Q: What does SCAN give for zinc-blende magnesium telluride?
A: The volume of the unit cell (8 atoms) is 268.9 Å³.

Q: What does LDA give for cuprite (cuprous oxide)?
A: The volume of the unit cell is 73.42 Å³, the number of formula units Z is 2 and the volume per atom is 12.24 Å³.

Task: estimate the GGA-PBEsol result for ScV2N3 in Immm.
Answer: volume of the unit cell 110.5 Å³ and number of atoms in the cell 12

Q: What does r²SCAN+rVV10 give for Cd27Te23Se4 in #216?
A: The volume of the unit cell (Z = 4) is 7253 Å³.

Task: estimate the SevenNet-l3i5 (machine-learned potential) result for Au2SnBi in #59 (remark: doubtful: it relaxed to a cell whose proportions differ from the given one's by over 8%).
Answer: volume of the unit cell 200.4 Å³, number of formula units Z 2 and volume per atom 25.05 Å³

Task: estimate the r²SCAN result for SrNiSnH2 in P63/mmc.
Answer: volume of the unit cell 155.3 Å³ and number of formula units Z 2

Q: What does r²SCAN+D3(BJ)-ATM give for Nb2Ir3Pt3 in #69?
A: The volume of the unit cell (32 atoms) is 484.2 Å³.

Q: What does optB88-vdW give for YWN3 in #63?
A: The volume of the unit cell (20 atoms) is 273.6 Å³ and the volume per atom is 13.68 Å³.

Q: What does r²SCAN+rVV10 give for BaP in #189?
A: The volume of the unit cell (12 atoms) is 396.6 Å³ and the volume per atom is 33.05 Å³.

Task: estimate the PBE+U result for Eu6Os8Zn15 in #225.
Answer: volume of the unit cell 2166 Å³ and number of atoms in the cell 116

Task: estimate the PET-MAD-S 1.6 (machine-learned potential) result for HfPd2Zn in #194.
Answer: volume of the unit cell (8 atoms) 132.2 Å³

Q: What does GGA-PBEsol give for platinum?
A: The volume of the unit cell is 59.89 Å³ and the number of atoms in the cell is 4.